Calculated properties

LaCmS₃ (Pnma, no. 62) | DFT (r2SCAN) | net magnetic moment: 0.00 μB per formula unit